First-principles data

According to PBEsol, CuBiZrS₄ in Imma has a volume of the unit cell (Z = 4) of 603.7 Å³. According to PBEsol, SrBaTi₂N₄ in P4mm has a volume of the unit cell (8 atoms) of 119.4 Å³ and a volume per atom of 14.92 Å³. According to PET-MAD-S 1.6 (machine-learned potential), MgInAl₂Si₂ in Pmn2₁ has a volume of the unit cell (12 atoms) of 224.3 Å³. At the rVV10 level, C₆H₁₂AgN₂O₈ in P1̄ shows a volume of the unit cell (29 atoms) of 267.9 Å³.